Computed values

Compound & System & Theory & Remark & Energy relative to the main interface site (in place of Si, in the interior of Si) [eV] & Energy relative to the main interface site (in place of Si, in the third atomic layer of Si) [eV] & Energy relative to the main interface site (in place of Si, in the first atomic layer of C54-TiSi2) [eV] & Energy relative to the main interface site (in place of Si, in the interior of C54-TiSi2) [eV] \\
\hline
Se in place of Si at the interface of C54-TiSi2(311) on Si(111) & 1.3×10¹⁴ per cm² & HSE06 & the contact is strongly strained; an idealized interface; the same calculation in r2SCAN failed its lab check & 2.16 & 1.14 & 0.00 & 0.62 \\